Simulation summary

Q: What does PBE0 give for LiTl2InF6 [Fm-3m]?
A: The net moment per formula unit is 0.00 μB.

Task: estimate the r2SCAN+rVV10 result for ZrNiGe [P-62m].
Answer: net magnetic moment 0.00 μB/formula unit

Q: What does r2SCAN+rVV10 give for Tl₂AgSbS₄ [Cc]?
A: The magnetic moment per formula unit is 0.00 μB.

Task: estimate the hybrid DFT (HSE06) result for spinel Y₂CdS₄.
Answer: net magnetic moment 0.00 μB/formula unit

Q: What does DFT (PBEsol) give for TcRhGeAs [Pmc2₁]?
A: The total spin moment per formula unit is 0.00 μB.

Q: What does r2SCAN+rVV10 give for SrSc₂Te₄ (strontium scandium telluride) [P2/c]?
A: The total magnetic moment is 0.00 μB/formula unit.

Q: What does DFT (r2SCAN) give for CaCu₃O₄ (calcium copper oxide) [P4/mmm]?
A: The net magnetic moment is 0.00 μB per formula unit.

Task: estimate the DFT (r2SCAN) result for HfCrSi (hafnium chromium silicide) [Pnma].
Answer: net moment per formula unit 0.00 μB